Computed values

Within r²SCAN+U, VCrGaO₆ (P4₂nm) is found to have an effective density of states for holes at room temperature of 4.7e+19 cm⁻³, a splitting between the top valence band and the next same-spin band of 0.00 eV and an energy separation between the spin-up and spin-down valence-band maxima of 0.35 eV. Within DFT-r2SCAN, Y5Ru4Rh (P4/mmm) is found to have a bare plasma frequency ω_pl of 5.68 eV, an rms electron group velocity at E_F of 6.87 ×10⁵ m/s, a ρλ of 11.0 ×10⁻¹⁶ Ω m², a lowest Drude plasma frequency of 5.11 eV, a maximum Drude plasma frequency of 5.95 eV and a ρ × λ (best axis) of 9.75 ×10⁻¹⁶ Ω m². Pd₄CaP₂ (Cmmm) was studied in DFT-r2SCAN, where its worst-axis ρ_0λ equals 23.6 ×10⁻¹⁶ Ω m². Within DFT-PBEsol, coesite (SiO₂) (-1.6% isotropic strain within the (010) plane) is found to have an electron band mass of 0.47 m₀. Measurements on SiO2 (amorphous) find an electron mass of 0.5 m_e (film, tunnelling effective mass, thermally grown thin oxide, Fowler-Nordheim tunnelling).